Compound	Symmetry	Theory	Hole mass (along c) [m_e]	Hole mass (along a) [m_e]	Hole mass (along b) [m_e]
Na2HgS2	Pbca	r²SCAN	1.9	2.1	40